Calculated properties

We ran r2SCAN+SOC on Ba2Pt3Cu (space group R-3m) and found that its cell volume V (hexagonal axes, 18 atoms) is 375.8 Å³.

We ran mBEEF on Mg1 Pd1 Sn2 Sr1 (space group F222) and found that its cell volume V is 497.4 Å³ and its number of atoms in the cell is 20.